Computed values

formula	symmetry	functional	remark	Wiedemann–Franz electronic thermal conductivity at room temperature [W/(m·K)]	bulk modulus divided by modulus of rigidity	longitudinal acoustic velocity [km/s]	speed of sound (transverse waves) [km/s]	Debye-averaged speed of sound [km/s]	Debye temperature [K]	minimum lattice thermal conductivity [W/(m·K)]
Ir1 La1 Pt1	Imma	r2SCAN	metallic, and in good metals electrons carry most of the heat	17	2.61	4.17	2.10	2.36	261	0.65